Computed values

Within r²SCAN, C15 ZrNi2 (remark: doubtful: two programs disagree under PBEsol) is found to have a direction-averaged ρλ of 10.41 10⁻¹⁶ Ω m².